formula  space group  theory  cell volume [Å³]  number of atoms in the cell  volume per atom [Å³]
B5P2AsSb2  No. 5  SG4  281.6  20  14.08